Computed values

Calculations on Ga$_3$PAsSb in P3m1, no. 156 with PBEsol+D3(BJ) yield an atomic volume of 23.3 Å³/atom.

With r²SCAN, we obtain for Y2Ir2Ag in Immm a resistivity–mean free path product along the worst axis of 19.6 ×10⁻¹⁶ Ω m².

With HSE06, we obtain for LaCoSi in I41md (on the lattice of LaPdSi) (remark: without LO-TO splitting) an ω$_{max}$(Γ) of 258 cm-1.

With r²SCAN, we obtain for CuSO4 in C2/c (at 300 K) an ω at 50% κ$_{ph}$ accumulation of 50 cm-1 and an ω at 90% κ$_{ph}$ accumulation of 185 cm-1.

With HSE06, we obtain for a neutral interstitial helium atom in Na$_3$MoO$_3$F$_3$ in R3, no. 146 (30-atom supercell) a largest host-atom relaxation distance of 0.085 Å.

With r²SCAN, we obtain for ordered LaPdAs$_{0.5}$P$_{0.5}$ in P-6m2, no. 187 an As 4s electron count per atom (filled states) of 1.5, an E$_F$-referenced center of mass of the occupied As 4s partial DOS of -11.56 eV, an As 4p electron count per atom (filled states) of 3.8, an E$_F$-referenced center of mass of the occupied As 4p partial DOS of -3.40 eV, a P 3p electron count per atom (filled states) of 3.8 and an E$_F$-referenced center of mass of the occupied P 3p partial DOS of -3.46 eV.

Calculations on IrPdSb4 in P21/c with HSE06 yield a calculated E$_g$ (with SOC) of 0.00 eV.

With r²SCAN, we obtain for SrNbTeO$_6$ in P-31c, no. 163 an electric field gradient V$_{zz}$ at Sr of -0.62 ×10²¹ V/m², a η of the EFG at Sr of 0.00, an absolute value of eQV_zz/h at the strontium nucleus of 4.54 MHz, a highest NQR transition frequency for Sr of 0.756 MHz, an electric field gradient V$_{zz}$ at Nb of 0.20 ×10²¹ V/m² and a η of the EFG at Nb of 0.00.

With r²SCAN, we obtain for BiSc$_2$IrO$_8$ in Cmmm, no. 65 a bulk modulus B$_0$ of 180 GPa.

With HSE06, we obtain for Y$_2$Au$_2$Zn in Cmmm, no. 65 a DOS near E$_F$ (about ±0.2 eV) of 0.521 states/eV per atom.

Calculations on BiTeS$_4$ in P4/nmm, no. 129 with r2SCAN+rVV10 yield a calculated band gap of 0.00 eV.

With r2SCAN+rVV10, we obtain for ordered Cs$_{0.5}$Rb$_{0.5}$CuS in P2$_1$/m, no. 11 a ΔE$_{hull}$ of 1 meV/atom, a cohesive energy (E$_{coh}$) of 3.54 eV per atom and a mass density of 3.68 g/cc.

With r²SCAN, we obtain for Sr$_2$YNi$_2$AlO$_7$ in Ima2, no. 46 an AFM–PM transition temperature T$_N$ of 117 K, a molecular-field ordering temperature of 194 K, a Weiss temperature of -264 K, a spin wave (SW) bandwidth W$_{SW}$ of 54 meV and a maximum magnon velocity v$_{max}$ of 19 km s⁻¹.

Calculations on C$_{16}$H$_{16}$CoN$_2$O$_4$ in P-1, no. 2 with r2SCAN+rVV10 yield an electric field gradient V$_{zz}$ at Co of -16.4 ×10²¹ V/m², a η of the EFG at Co of 0.29, an absolute value of eQV_zz/h at the cobalt nucleus of 166 MHz and a highest NQR transition frequency for Co of 35.3 MHz.

Calculations on CuMg4O5 in I4/mmm with r2SCAN+U yield an E$_f$ of -2.56 eV per atom.

Calculations on YGeRuO6 in P-31c (u: 4.7, double counting: following, bands: pbesol, kelvin: 600) with PBEsol+DMFT at 600 K with U = 4.7 eV yield a smaller of the magnetic-ion shares of the valence and conduction band edge states in DMFT, taken as 0 when no gap exists or a wide band sets it of 53 %.

Calculations on Li$_2$SnF$_6$ in P321, no. 150 (+2% (10-10) biaxial strain, out-of-plane dimension fixed) with r2SCAN+D3(BJ)-ATM yield a calculated minimum direct band gap of 6.415 eV.

With r²SCAN, we obtain for SrIrCuSi2 in I-4m2 an imaginary part of the interband dielectric function at 0.5 eV of 50, an imaginary part of the interband dielectric function at 0.75 eV of 44, an imaginary part of the interband dielectric function at 1 eV of 23, an imaginary part of the interband dielectric function at 1.25 eV of 22, an imaginary part of the interband dielectric function at 1.5 eV of 12 and an imaginary part of the interband dielectric function at 2 eV of 5.7.

Calculations on K2MoO3(C2O4)·H2O in P21/c with r2SCAN+U+rVV10 yield a ΔE$_{hull}$ of 92 meV/atom and a mass density of 2.72 g/cc.

Calculations on V$_3$SeBr$_7$ in Cm, no. 8 with r2SCAN+U+rVV10 yield a ΔE$_{hull}$ of 57 meV/atom and a mass density of 4.59 g/cc.

Calculations on YZrCo$_2$ in P4/mmm, no. 123 with r²SCAN yield an atomic volume of 17.9 Å³/atom.

Calculations on electrons in the conduction band of sanmartinite (ZnWO$_4$) with HSE06 + spin-orbit coupling yield a thermopower S with 1e+18 carriers/cm³ at 300 K of -544 uV/K, a thermopower S with 1e+19 carriers/cm³ at 300 K of -347 uV/K, a thermopower S with 1e+20 carriers/cm³ at 300 K of -166 uV/K and a thermopower S with 1e+21 carriers/cm³ at 300 K of -54 uV/K.

With r²SCAN, we obtain for gamma-TeO$_2$ a highest electromechanical coupling k² in the thickness-shear mode of 1.5 %, a maximum e$_{31}$,f of a clamped film of 0.53 C/m2 and a (e$_{31}$,f²/ε)_max of 2.5 GPa.

Calculations on Fr$_5$AuO$_2$Te in P4/mmm, no. 123 with r2SCAN+rVV10 yield a ΔE$_{hull}$ of 0.0 meV/atom, a mass density of 6.77 g/cc and a ΔE$_f$ with SOC of -1.137 eV per atom.

With r2SCAN+U, we obtain for Ba$_3$Fe$_2$WO$_9$ in P6$_3$mc, no. 186 (600 K) a third- to second-order force ratio F$_3$/F$_2$ in percent at classical thermal displacements of 23, a Γ$_{4ph}$ as a percentage of Γ$_{total}$ for heat-carrying phonons of 14 and a coherence contribution to lattice thermal conductivity in percent of 41.

Calculations on GeOsS in Pmn2$_1$, no. 31 with r2SCAN+rVV10 yield a net magnetic moment μ of 0.00 μB per atom.

Calculations on V$_6$RuGe in Pm-3, no. 200 with r²SCAN yield a reflectance dip wavelength of 400 nm and a reflectivity at the dip wavelength of 55 %.

With r2SCAN+rVV10 shifted to the HSE06 gap, we obtain for ordered CsSe$_{0.5}$S$_{0.5}$ in P2$_1$/c, no. 14 a principal index of refraction at λ = 589 nm with vibration direction 37° from c of 1.92, a refractive index n along [010] at λ = 589 nm of 2.05 and a refractive index at 589 nm for light polarized at 31° to a of 2.32.

With r²SCAN, we obtain for Sr7CaIr2O12 in R32 a magnetic moment at the Ir site of 0.47 μ_B.

With MACE-MPA-0 (machine-learned potential), we obtain for MgSnCl$_6$ in R-3, no. 148 a lowest zone-center optical phonon frequency (negative if imaginary) of 83.62 cm-1.

Calculations on K$_2$PtS$_2$ in Immm, no. 71 with HSE06 yield a calculated minimum direct band gap of 3.075 eV.

Calculations on MgIrIn$_4$ in Pmma, no. 51 with r²SCAN yield a calculated E$_g$ (with SOC) of 0.00 eV.